{"compound": "KAu", "space_group": "Fm-3m", "method": "PBE", "mass per unit volume [g/cm3]": 4.92, "cohesive energy E_c [eV/atom]": 2.21}
{"compound": "Ba3NiCu2", "space_group": "Cmcm, orthorhombic", "method": "r²SCAN", "ΔH_f [eV/atom]": 0.04}
{"compound": "NaNbS2", "space_group": "P63/mmc", "method": "PBE0@PBE", "calculated band gap [eV]": 1.65}
{"compound": "RbNaZn2P2", "space_group": "Pmma, orthorhombic", "method": "r2SCAN+rVV10", "mass per unit volume [g/cm3]": 3.59, "energy relative to competing phases [meV/atom]": 47, "cohesive energy E_c [eV/atom]": 2.57}
{"compound": "Y2FeSnO7", "space_group": "C2/m, monoclinic", "system": "double counting: following, kelvin: 1200", "method": "PBEsol+DMFT at 1200 K, paramagnetic", "calculated paramagnetic-phase band gap from dynamical mean-field theory [eV]": 1.0, "largest long-lived local moment along one axis in paramagnetic DMFT [Bohr magnetons]": 4.5, "largest instantaneous local magnetic moment along one axis from DMFT [Bohr magnetons]": 4.59}
{"compound": "zinc-blende CdS", "space_group": "F-43m", "system": "-0.75% biaxial strain in the (111) plane", "method": "LDA", "directionally averaged hole effective mass (harmonic mean) [m₀]": 0.280, "total energy per atom referenced to zero strain [meV/atom]": 0.899, "average of the two in-plane principal stresses (tension taken as positive) [GPa]": -0.811, "experimental value": "unstrained CdS (wurtzite, zincblende): hole mass = 0.8 m_e (300 K)"}
{"compound": "SrRu2P2", "space_group": "I4/mmm, tetragonal", "system": "wavelength: 633, thickness: 10", "method": "r2SCAN, for the best-conducting or the mean polarisation", "lowest plasmon energy ħω_p (highest-conductivity or averaged polarization) [eV]": 17.98}
{"compound": "tolbachite (CuCl2)", "space_group": "C2/m", "system": "sheet, 3 layers", "method": "r2SCAN+D3(BJ)", "energy of cleavage [J/m2]": 0.23}